Calculated properties

Within r2SCAN meta-GGA, CrCoIr2 (Pmm2) is found to have a unit-cell volume of 52.00 Å³ and a number of atoms in the cell of 4.